## Ni₄MgY (space group F-43m, cubic)
r2SCAN results
volume of the unit cell (Z = 4): 334.8 Å³
volume per atom: 13.95 Å³

## Cd₅BeSe₂Te₄ (space group P3m1, trigonal)
r2SCAN+D4 results
volume of the unit cell: 366.8 Å³
number of atoms in the cell: 12

## Mg₂TaTi (space group P4/mmm, tetragonal)
r2SCAN+rVV10 results
volume of the unit cell: 75.99 Å³
number of atoms in the cell: 4

## Cu₃PAs (space group Pmm2, orthorhombic)
PBE results
volume of the unit cell: 84.55 Å³
number of formula units Z: 1
volume per atom: 16.91 Å³

## In₅NP₂As₂ (space group R3m, rhombohedral)
HSE06 results
volume of the unit cell (hexagonal axes): 737.9 Å³
number of formula units Z: 3

## RuRe (space group P-3m1, trigonal)
PET-OMat-S (machine-learned potential) results
volume of the unit cell (4 atoms): 57.68 Å³

## Zr3NbGa2C2 (space group P3m1)
r2SCAN results
volume of the unit cell: 130.3 Å³
number of atoms in the cell: 8

## C2Si3 (space group Cm)
PBEsol results
volume of the unit cell (20 atoms): 238.3 Å³
volume per atom: 11.92 Å³